## tetragonal PuAg2CaS4 (I-4m2)
DFT-r2SCAN results
volume: 22 Å³/atom